Calculations on Cu4Zn5Si (C2/m, No. 12) with r2SCAN yield a color coordinate L* of 86, a CIELAB red-green coordinate a* of 1, a b* value of 3 and a CIELAB chroma C* of 3.